Computed values

1. HgZn₃Te₄ (mercury zinc telluride) (Pmn2₁), phosphorus interstitial defect: the study of a defect in DD-RSH-CAM (with r²SCAN+rVV10's lattice and size correction) E_C − E_D (DD-RSH-CAM) 1.20 eV, DD-RSH-CAM acceptor ionisation energy of the defect, measured from the valence band edge 0.91 eV, DD-RSH-CAM depth of the defect's deepest level from the nearer band edge 0.91 eV